Calculations on PrRu₂Ge₂ (praseodymium ruthenium germanide) in I4/mmm with DFT-r2SCAN yield a DOS at the Fermi level of 0.41 per eV per atom. With r²SCAN+rVV10, we obtain for Th₄GeAsTe₂ in P2/m a size of the As NMR quadrupolar coupling CQ of 13.3 MHz and a highest ν_NQR(As) of 6.79 MHz. When InVO4 (phase not stated) is measured, the density is 4.61 g/cm³ (crystalline phase). Calculations on monoclinic InVO4 in C2/m with DFT-r2SCAN yield a calculated density of 4.60 g cm⁻³, a decomposition energy (negative if stable) of 24 meV per atom and a cohesive energy of 5.31 eV per atom. Calculations on a random alloy of Al1.875Lu0.125O3 in R-3c with DFT-r2SCAN yield an E_f of -3.30 eV per atom. With DFT-r2SCAN, we obtain for Ga substituting for Al in C11b Cr2Al in I4/mmm (1 in 9) (remark: doubtful: the average over energy may be far from the value at the Fermi level itself, and can even change the other way) a density of electronic states g(E) within roughly 0.4 eV on either side of the Fermi level of 0.717 states/eV per atom. With r²SCAN+rVV10, we obtain for RbKS in Pnma a largest phonon frequency in the Brillouin zone of 248 cm⁻¹, a maximum ωLO(Γ) of 248 cm⁻¹, a DOS-weighted average phonon frequency ωav of 116 cm⁻¹, a Debye temperature from the mean lattice vibrational frequency of 222 K, a largest phonon DOS gap of 0 cm⁻¹ and a ZPVE of 21.5 meV per atom. Calculations on MgB₂S₄ in I4/m with DFT-PBEsol yield a V/N of 16.8 Å3/atom. With DFT-r2SCAN, we obtain for Cr3Rh7 in C2/m an elastic shear modulus of 138 GPa, an elastic modulus of 343 GPa, a Poisson's ratio ν of 0.24, a calculated density of 10.7 g cm⁻³, a bulk modulus of 224 GPa and a universal anisotropy index A^U of 0.46. Calculations on LiNiUSe₃ (lithium nickel uranium selenide) in P2₁/m with DFT-r2SCAN yield a Ni 3d orbital occupancy per atom of 8.8, a centroid of the occupied Ni 3d PDOS (EF = 0) of -1.88 eV, a U 6d orbital occupancy per atom of 2.4, a U 5f orbital occupancy per atom of 2.9, a centroid of the occupied U 5f PDOS (EF = 0) of -0.87 eV and a Se 4p orbital occupancy per atom of 4.6. With WC, we obtain for CsAg₂I₃ (cesium silver iodide) in Immm a hole effective mass (harmonic mean over directions) of 0.543 mₑ. With rVV10, we obtain for intermetallic Nb₃MoRu₂ in P4/mmm (remark: doubtful: the k-mesh, or the interpolation on it, may be too coarse) a density of electronic states g(E) within roughly 0.2 eV on either side of the Fermi level of 0.830 states/eV per atom. With DFT-HSE06, we obtain for Ge(Si)–Oᵢ in 4H-silicon carbide (remark: at or just beyond a band edge in HSE06) an E(2+/+) - E_VBM of -0.07 eV and an E_CBM - E(2+/+) of 3.21 eV.